K2BaO2 in P-3m1, trigonal was studied in PBEsol, where its volume per atom equals 21.2 Å^3/atom.
Within rMS-RPBEl, LuAgSeTe in R-3m is found to have a volume per atom of 26.4 Å^3/atom.
La2RuIrIn4 in Amm2, orthorhombic was studied in r2SCAN, where its volume per atom equals 23.3 Å^3/atom.
YNi2B2C in I4/mmm was studied in PBE, where its volume per atom equals 10.9 Å^3/atom.
Within mBEEF, InAl5P3Sb3 in P3m1 (+1.6% biaxial strain in the (0001) plane) is found to have a volume per atom of 26.0 Å^3/atom.
Within r2SCAN, Al2S3 in Cc, monoclinic is found to have a volume per atom of 21.8 Å^3/atom.
Within MS-PBEl, Ta2Pd in Fmmm, orthorhombic is found to have a volume per atom of 16.6 Å^3/atom.
Within optB86b-vdW, TiSnPtSe6 in P312, trigonal is found to have a volume per atom of 23.9 Å^3/atom.